| formula | functional | remark | result |
|---|---|---|---|
| Si(100) with a Sr3Ti2O7(001) overlayer, coincidence cell 2 | r²SCAN+rVV10 with HSE06 band edges | - | valence band step from Si to Sr3Ti2O7 -3.02 eV; conduction band step from Si to Sr3Ti2O7 -0.688 eV |
| F-43m CdTe(100) on I4/mmm Ba2ZnN2(001) | r²SCAN+rVV10 with HSE06 band edges | - | valence band step from Ba2ZnN2 to CdTe -1.01 eV; conduction band step from Ba2ZnN2 to CdTe -0.903 eV |
| ZnGeAs2(100) with a ZnSnP2(100) overlayer, coincidence cell 2 | r²SCAN+rVV10 with dielectric-dependent hybrid r²SCAN band edges | not checked against measurements | valence band step from ZnGeAs2 to ZnSnP2 -0.46 eV; conduction band step from ZnGeAs2 to ZnSnP2 0.34 eV |
| Fm-3m BaF2(111) on P-3m1 CaI2(0001) | r²SCAN+rVV10 with HSE06 band edges | - | valence band step from CaI2 to BaF2 -2.01 eV; conduction band step from CaI2 to BaF2 2.55 eV |
| P63/mmc WSe2(0001) on F-43m InP(110) | r²SCAN+rVV10 with HSE06 band edges | - | valence band step from InP to WSe2 0.286 eV; conduction band step from InP to WSe2 0.319 eV |
| F-43m CdS(110) on I-42d AgInSe2(110) | hybrid DFT (HSE06) | not checked against measurements | valence band step from AgInSe2 to CdS -0.97 eV; conduction band step from AgInSe2 to CdS 0.24 eV |
| t-ZrO2(101) with a Cu2MgSiS4(010) overlayer | r²SCAN+rVV10 with HSE06 band edges | - | valence band step from ZrO2 to Cu2MgSiS4 3.23 eV; conduction band step from ZrO2 to Cu2MgSiS4 0.642 eV |
| I-42m NiSi3P4(102) on P42/nmc HfO2(100) | r²SCAN+rVV10 with HSE06 band edges | - | valence band step from HfO2 to NiSi3P4 4.88 eV; conduction band step from HfO2 to NiSi3P4 -0.516 eV |
| tetragonal BaTiO3(100) with a Si(110) overlayer | r²SCAN+rVV10 with HSE06 band edges | - | valence band step from BaTiO3 to Si 2.42 eV; conduction band step from BaTiO3 to Si 0.25 eV |
| TaON(100) with a cubic HfO2(110) overlayer | r²SCAN+rVV10 with HSE06 band edges | - | valence band step from TaON to HfO2 0.111 eV; conduction band step from TaON to HfO2 2.47 eV |
| Rb2Se(111) with a Ba5Ta4O15(0001) overlayer | r²SCAN+rVV10 with HSE06 band edges | - | valence band step from Rb2Se to Ba5Ta4O15 -2.07 eV; conduction band step from Rb2Se to Ba5Ta4O15 -0.36 eV |
| rhombohedral Al2O3(0001) with a SrCuAs(0001) overlayer | r²SCAN+rVV10 with HSE06 band edges | - | valence band step from Al2O3 to SrCuAs 5.67 eV; conduction band step from Al2O3 to SrCuAs -2.00 eV |
| Cu3PSe4(010) with a CaCd2P2(0001) overlayer, coincidence cell 2 | r²SCAN+rVV10 with HSE06 band edges | - | valence band step from Cu3PSe4 to CaCd2P2 0.490 eV; conduction band step from Cu3PSe4 to CaCd2P2 1.04 eV |
| Ba2SnO4(001) with a SrHfO3(010) overlayer | r²SCAN+rVV10 with HSE06 band edges | - | valence band step from Ba2SnO4 to SrHfO3 -0.105 eV; conduction band step from Ba2SnO4 to SrHfO3 1.22 eV |
| tetragonal BaTiO3(100) with a t-HfO2(001) overlayer | r²SCAN+rVV10 with HSE06 band edges | - | valence band step from BaTiO3 to HfO2 -0.94 eV; conduction band step from BaTiO3 to HfO2 2.08 eV |